Formula & Space group & Case & Method & Remark & Result \\
\hline
MnBiAsO₅ & P1̄, #2 & - & DFT (PBEsol) & - & energy of formation -1.39 eV per atom \\
Y₂ZnSe₄ & Fd3̄m, #227 & Mg replacing Y (Mg_Y) & r²SCAN+rVV10 with HSE06 band edges & further charges may be stable & transition level above valence band (0/-1) 0.14 eV; transition level below conduction band (0/-1) 0.92 eV \\
GdUTe₆ & Amm2, #38 & - & r²SCAN+rVV10 & - & net moment 0.33 μB per atom \\
Bi₃InS₆ & P2₁/m, #11 & - & DFT (r2SCAN) & - & theoretical least direct gap 1.75 eV \\